DFT results

LaScZnAl (No. 216)
functional: DFT-r2SCAN
Zn 3d orbital occupancy per atom: 10
band center ε_3d − EF of occupied Zn states: -7.18 eV
Al 3p orbital occupancy per atom: 2.5
band center ε_3p − EF of occupied Al states: -1.71 eV